DFT results

- Cs2TiIBr4Cl (space group #107): PET-OMAD-S+D3(BJ) (machine-learned potential) Voigt–Reuss–Hill shear modulus 9.74 GPa, VRH Young's modulus 24.57 GPa, highest Γ-point phonon frequency of the simulation cell 316.3 cm⁻¹, mixing energy relative to Cs2TiBr4Cl2 and Cs2TiI2Br4 in the I4/mmm structure 6.306 meV atom⁻¹, Poisson's ratio (Voigt–Reuss–Hill average) 0.261, speed of sound (longitudinal, polycrystalline) 2.528 km s⁻¹
- ZrNb2C2 (space group Immm): PET-MAD-S 1.6 (machine-learned potential) Voigt–Reuss–Hill shear modulus 121.2 GPa, VRH Young's modulus 298.9 GPa, Poisson's ratio (Voigt–Reuss–Hill average) 0.233, speed of sound (longitudinal, polycrystalline) 7.006 km s⁻¹, vt (polycrystal) 4.132 km s⁻¹, θD from elastic constants 564.4 K
- Nb4Ru (space group #166): PET-OMat-S (machine-learned potential) Voigt–Reuss–Hill shear modulus 62.89 GPa, VRH Young's modulus 170.4 GPa, c11 273.1 GPa, c12 148.2 GPa, c13 163.9 GPa, c33 260.7 GPa
- WNi2 (space group #71): PET-OMAD-S (machine-learned potential) Voigt–Reuss–Hill shear modulus 118.0 GPa, VRH Young's modulus 307.0 GPa, Poisson's ratio (Voigt–Reuss–Hill average) 0.300, speed of sound (longitudinal, polycrystalline) 5.465 km s⁻¹, vt (polycrystal) 2.919 km s⁻¹, θD from elastic constants 423.6 K
- Rb2CuBi (space group #63): PBEsol Voigt–Reuss–Hill shear modulus 6.11 GPa, VRH Young's modulus 16.18 GPa, Poisson's ratio (Voigt–Reuss–Hill average) 0.323, speed of sound (longitudinal, polycrystalline) 2.158 km s⁻¹, vt (polycrystal) 1.104 km s⁻¹
- ZrTiGe2O8 (space group Immm): PET-OMAD-S (machine-learned potential) Voigt–Reuss–Hill shear modulus 106.4 GPa, VRH Young's modulus 273.7 GPa, Poisson's ratio (Voigt–Reuss–Hill average) 0.286, speed of sound (longitudinal, polycrystalline) 8.086 km s⁻¹, vt (polycrystal) 4.426 km s⁻¹, θD from elastic constants 670.9 K
- VCrW (space group I4mm): SevenNet-l3i5 (machine-learned potential) Voigt–Reuss–Hill shear modulus 47.40 GPa, VRH Young's modulus 132.9 GPa, c11 286.5 GPa, c12 201.3 GPa, c13 192.6 GPa, c33 274.7 GPa
- Ag2Cu3 (space group #166): PET-OMat-S (machine-learned potential) Voigt–Reuss–Hill shear modulus 31.04 GPa, VRH Young's modulus 85.38 GPa, c11 170.5 GPa, c12 95.20 GPa, c13 80.35 GPa, c33 173.7 GPa
- ZrTa3C2 (space group #12): PET-MAD-S 1.6 (machine-learned potential) Voigt–Reuss–Hill shear modulus 106.3 GPa, VRH Young's modulus 272.3 GPa, Poisson's ratio (Voigt–Reuss–Hill average) 0.281, speed of sound (longitudinal, polycrystalline) 5.258 km s⁻¹, vt (polycrystal) 2.903 km s⁻¹, θD from elastic constants 395.5 K
- BaAgAl2 (space group #166): PET-OMat-S (machine-learned potential) Voigt–Reuss–Hill shear modulus 21.50 GPa, VRH Young's modulus 54.59 GPa, c11 89.37 GPa, c12 31.74 GPa, c13 17.19 GPa, c33 57.62 GPa
- Cd6ZnS3Te4 (space group #160): Stillinger-Weber (force field) Voigt–Reuss–Hill shear modulus 24.92 GPa, VRH Young's modulus 63.93 GPa, c11 81.42 GPa, c12 31.51 GPa, c13 30.95 GPa, c33 92.17 GPa
- PbB2S4 (space group #97): PBEsol Voigt–Reuss–Hill shear modulus 28.11 GPa, VRH Young's modulus 71.55 GPa, c11 80.10 GPa, c12 34.42 GPa, c13 24.62 GPa, c33 159.3 GPa